* YPdAu (I4mm), (110) surface: RPBE DFT (RPBE) adsorption energy for O* 0.34 eV, RPBE-calculated adsorption energy E_ads for CO -0.72 eV, RPBE adsorption energy of O relative to that of CO 1.06 eV
* ErAsSe (Pnma), (100) surface plane: RPBE DFT (RPBE) adsorption energy for O* 1.07 eV, RPBE-calculated adsorption energy E_ads for CO -0.20 eV, RPBE adsorption energy of O relative to that of CO 1.27 eV
* Co3Sb (Cmcm), (010) surface plane, slab: large: RPBE (remark: relaxed again to a b axis 7% longer than its try's) DFT (RPBE) adsorption energy for O* 1.06 eV
* famatinite Cu3SbS4 (I-42m), (102) surface: RPBE DFT (RPBE) adsorption energy for O* 1.84 eV, RPBE-calculated adsorption energy E_ads for OOH 4.12 eV, RPBE adsorption energy of O relative to that of OOH -2.28 eV